DFT results

compound & symmetry & method & result \\
\hline
monoclinic FrInCu$_2$S$_2$ & C2/m, #12 & BEEF-vdW & unit-cell volume (Z = 2) 393.8 Å³ \\
cubic Cd$_2$HfZrO$_6$ & Fm$\bar{3}$m, #225 & DFT (r2SCAN) & cell volume 545.6 Å³; number of formula units Z 4 \\
monoclinic In$_2$BrCl & Pm, #6 & PET-OMAD-S (machine-learned potential) & cell volume 116.6 Å³; number of formula units Z 1 \\
Cu5Sn & R32 & DFT (PBEsol) & unit-cell volume (hexagonal axes, 18 atoms) 233.2 Å³; volume per atom 12.95 Å³ \\
monoclinic ZrTiN$_2$ & P2/m, #10 & DFT (r2SCAN) & unit cell volume 173.0 Å³; number of formula units Z 4; volume per atom 10.81 Å³ \\
rhombohedral CdHgSe$_2$ & R3m, #160 & GAM & unit cell volume (hexagonal axes) 771.7 Å³; number of formula units Z 6; volume per atom 32.16 Å³ \\
monoclinic Br & C2/m, #12 & r2SCAN+D3(BJ) & cell volume V (4 atoms) 135.0 Å³ \\
tetragonal Tl$_2$CaFeF$_6$ & I4/mmm, #139 & r2SCAN+U & unit cell volume (20 atoms) 320.0 Å³ \\
tetragonal Ru$_3$CoNiAl$_5$ & P4mm, #99 & DFT (r2SCAN) & unit-cell volume 126.3 Å³; number of formula units Z 1; volume per atom 12.63 Å³ \\
tetragonal V$_2$Mn & I4/mmm, #139 & PET-OMat-S (machine-learned potential) & cell volume V (6 atoms) 74.02 Å³ \\
triclinic MnF$_3$ & P$\bar{1}$, #2 & r2SCAN+U & unit-cell volume 207.8 Å³; number of formula units Z 4 \\
tetragonal Sr$_2$RuTiO$_6$ & I4/m, #87 & DFT (PBE) & conventional cell volume (Z = 2) 245.1 Å³; volume per atom 12.26 Å³ \\
NaAgPdH4 & I-4m2 & DFT (PBE) & volume of the conventional unit cell 163.8 Å³; number of atoms in the cell 14; volume per atom 11.70 Å³ \\
orthorhombic SrC$_8$ & Fddd, #70 & DFT (r2SCAN) & unit cell volume 821.5 Å³; number of formula units Z 8 \\
cubic MnN & F$\bar{4}$3m, #216 & DFT (r2SCAN) & cell volume 87.92 Å³; number of atoms in the cell 8 \\
trigonal La$_5$Mg & P$\bar{3}$m1, #164 & DFT (r2SCAN) & unit-cell volume (Z = 1) 211.4 Å³ \\
tetragonal Cu$_2$ZnBr$_4$ & P$\bar{4}$2m, #111 & revTPSS & volume of the conventional unit cell 175.1 Å³; number of atoms in the cell 7 \\
trigonal K$_2$NaLiBe$_2$F$_8$ & P$\bar{3}$m1, #164 & DFT (r2SCAN) & unit cell volume 172.1 Å³; number of formula units Z 1 \\
MnFe6Co & I4/mmm & MEAM (force field) & volume of the unit cell (16 atoms) 187.6 Å³ \\
LaMg2MnGaP4 & P21/m & r2SCAN+rVV10 & unit cell volume (18 atoms) 406.8 Å³ \\
monoclinic Hg$_2$ZnSe$_3$ & Cc, #9 & r2SCAN+rVV10 & unit-cell volume 637.2 Å³; number of formula units Z 4; volume per atom 26.55 Å³ \\
trigonal HfSi$_2$C$_2$Sn & P3m1, #156 & DFT (PBEsol) & unit cell volume (12 atoms) 187.7 Å³ \\
CaCr4C4 & I4/m & DFT (PBEsol) & unit cell volume 188.5 Å³; number of formula units Z 2 \\
tetragonal BaPt$_2$As & I$\bar{4}$2d, #122 & DFT (r2SCAN) & volume of the conventional unit cell 442.3 Å³; number of formula units Z 4; volume per atom 27.64 Å³ \\